formula	symmetry	functional	largest magnitude of the magnetisation integrated over one Mn-centred atomic sphere [μB]
K2MnSnF6	R-3	HSE06	4.27